Simulation summary

With DFT-r2SCAN, we obtain for monoclinic In₈Sn₂O₁₅ (space group C2/c) a total magnetic moment of 0.00 μB per formula unit.
Calculations on Na4HgBi2 (space group R-3m) with optB88-vdW yield a total spin moment of 0.00 μB per formula unit.